First-principles data

Formula	Space group	Theory	Result
AuMgPd	I4mm	r2SCAN meta-GGA	unit cell volume 98.52 Å³; number of atoms in the cell 6; volume per atom 16.42 Å³
NbO2	C2/m	HSE06 hybrid DFT	cell volume 321.8 Å³; number of formula units Z 8
AuF5Rb2	P4/mmm	r2SCAN+rVV10	volume of the conventional unit cell (Z = 1) 157.8 Å³
Al3AsInPSb2	Cm	DFT-LDA	cell volume V 412.0 Å³; number of formula units Z 2
Cd2SSe	P3m1	Stillinger-Weber (force field)	volume of the conventional unit cell (4 atoms) 104.9 Å³
Bi2NOSc4Zr2	I4/mmm	rMS-RPBEl	cell volume V (Z = 2) 373.9 Å³; volume per atom 18.69 Å³
CdHg8S10Zn	C222	DFT (PBE)	volume of the unit cell 1046 Å³; number of formula units Z 2; volume per atom 26.15 Å³
GaGeY2	P21/m	r2SCAN meta-GGA	unit-cell volume 185.8 Å³; number of atoms in the cell 8; volume per atom 23.23 Å³
Ga2LaZn	Cmcm	r2SCAN meta-GGA	unit cell volume (16 atoms) 334.9 Å³; volume per atom 20.93 Å³
gaspéite (CNiO3)	-	DFT (PBEsol)	unit cell volume (hexagonal axes) 262.8 Å³; number of atoms in the cell 30
FeNbNi2O6	R3	PBE+U	unit cell volume (hexagonal axes) 324.3 Å³; number of atoms in the cell 30
CN2Zn	C2/c	r2SCAN meta-GGA	unit cell volume (16 atoms) 202.6 Å³